Simulation summary

Formula	Space group	Case	Functional	Remark	Result
GaAl3N4	Pm	holes	r²SCAN+SOC	-	highest power factor over relaxation time (300 K) 15 ×10¹⁰ W/(m K² s); highest power factor over relaxation time (600 K) 42 ×10¹⁰ W/(m K² s); highest power factor over relaxation time (900 K) 65 ×10¹⁰ W/(m K² s)
Ba2SrTeO6	R-3	electrons	HSE06+SOC	-	highest power factor over relaxation time (300 K) 2.7 ×10¹⁰ W/(m K² s); highest power factor over relaxation time (600 K) 9.0 ×10¹⁰ W/(m K² s); highest power factor over relaxation time (900 K) 20 ×10¹⁰ W/(m K² s)
rhombohedral ordered SrSe0.5S0.5	R-3m	conduction electrons	HSE06+SOC	-	highest power factor over relaxation time (300 K) 10 ×10¹⁰ W/(m K² s); highest power factor over relaxation time (600 K) 28 ×10¹⁰ W/(m K² s); highest power factor over relaxation time (900 K) 51 ×10¹⁰ W/(m K² s)
Ag2CdO4	I41/amd	electrons	HSE06+SOC	-	highest power factor over relaxation time (300 K) 19 ×10¹⁰ W/(m K² s); highest power factor over relaxation time (600 K) 39 ×10¹⁰ W/(m K² s); highest power factor over relaxation time (900 K) 62 ×10¹⁰ W/(m K² s)
orthorhombic BaSrMgSb2	Cmc21	holes	HSE06+SOC	-	highest power factor over relaxation time (with a coefficient of at least 100 microvolt per K, 300 K) 2.9 ×10¹⁰ W/(m K² s)
Bi4Ti3O12	I4/mmm	electrons	HSE06+SOC	-	highest power factor over relaxation time (with a coefficient of at least 100 microvolt per K, 300 K) 3.0 ×10¹⁰ W/(m K² s); highest power factor over relaxation time (with a coefficient of at least 100 microvolt per K, 600 K) 6.5 ×10¹⁰ W/(m K² s); highest power factor over relaxation time (with a coefficient of at least 100 microvolt per K, 900 K) 23 ×10¹⁰ W/(m K² s)
hexagonal LiPrGe	P-62m	conduction electrons	r²SCAN+SOC	The undoped crystal's own electrons and holes change the coefficient by 10 μV/K or more up to 10¹⁹ per cm³ at 300 K, up to 10²⁰ at 600 K and up to 10²⁰ at 900 K, and the second set's often at heavier doping and lower temperature too. Those values hang on the overlap, and on giving electrons and holes the same relaxation time. r2SCAN can close a real gap. In the DFT code and without spin-orbit coupling, HSE06 gives these bands no gap	highest power factor over relaxation time (300 K) 6.1 ×10¹⁰ W/(m K² s); highest power factor over relaxation time (600 K) 11 ×10¹⁰ W/(m K² s); highest power factor over relaxation time (900 K) 13 ×10¹⁰ W/(m K² s)
rhombohedral RbLaS2	R-3m	conduction electrons	r²SCAN+SOC	-	highest power factor over relaxation time (300 K) 12 ×10¹⁰ W/(m K² s); highest power factor over relaxation time (600 K) 33 ×10¹⁰ W/(m K² s); highest power factor over relaxation time (900 K) 53 ×10¹⁰ W/(m K² s)